Calculated properties

| crystal | space group | system | theory | remark | result |
|---|---|---|---|---|---|
| Cu2ZnSiSe4 | I-42m | electrons | HSE06 + SOC | - | peak τ-scaled power factor σS²/τ at room temperature under the constraint abs(S) ≥ 100 μV K⁻¹ 1.5 ×10¹⁰ W/(m K² s); peak τ-scaled power factor σS²/τ at 600 K under the constraint abs(S) ≥ 100 μV K⁻¹ 4.9 ×10¹⁰ W/(m K² s); peak τ-scaled power factor σS²/τ at 900 K under the constraint abs(S) ≥ 100 μV K⁻¹ 26 ×10¹⁰ W/(m K² s) |
| In2WO6 | P4_2/mnm, tetragonal | electrons in the conduction band | HSE06 + SOC | - | highest power factor normalised by the relaxation time at room temperature 3.7 ×10¹⁰ W/(m K² s); highest power factor normalised by the relaxation time at 600 K 10 ×10¹⁰ W/(m K² s); highest power factor normalised by the relaxation time at 900 K 18 ×10¹⁰ W/(m K² s) |
| BaAg2GeSe3S | P1, triclinic | electrons in the conduction band | HSE06 + SOC | - | highest power factor normalised by the relaxation time at room temperature 5.3 ×10¹⁰ W/(m K² s); highest power factor normalised by the relaxation time at 600 K 15 ×10¹⁰ W/(m K² s); highest power factor normalised by the relaxation time at 900 K 25 ×10¹⁰ W/(m K² s) |
| La2Ti2O7 | P2_1, monoclinic | p-type transport | HSE06 + SOC | The holes are so heavy that they may hop rather than move in bands, which the calculation assumes | highest power factor normalised by the relaxation time at room temperature 4.6 ×10¹⁰ W/(m K² s); highest power factor normalised by the relaxation time at 600 K 5.4 ×10¹⁰ W/(m K² s) |